{"compound": "SrGe6N8", "space_group": "Imm2, #44", "method": "r²SCAN", "barrier height for polarisation switching, upper bound [meV atom⁻¹]": 327, "ideal polarisation reversal field (upper limit) [MV/cm]": 61.8, "energy of the nonpolar reference structure relative to the polar phase [meV atom⁻¹]": 327}
{"compound": "RhIn2", "space_group": "Cmc21, #36", "system": "ε_[001] = +1.5%, uniaxial", "method": "MACE-MPA-0 (machine-learned potential)", "lowest Γ-point phonon frequency excluding acoustic modes (imaginary reported as negative) [cm^-1]": 33.94}
{"compound": "IGZO", "space_group": "R3m, #160", "system": "substitutional vanadium impurity at the In site, sublattice concentration 1/4", "expt.": "undoped InGaZnO4 (R-3m): band gap 3.5 eV (single crystal)", "method": "HSE06", "remark": "doubtful", "theoretical largest Eg near the Fermi energy [eV]": 1.895}
{"compound": "hexagonal Cr2AlC(0001)/hexagonal Si3N4(0001) interface", "method": "r2SCAN+rVV10 with HSE06 band edges", "remark": "this method failed a lab check: a barrier's change between two metals on one substrate", "barrier height ΦBn [eV]": 3.94, "barrier height ΦBp [eV]": 1.85}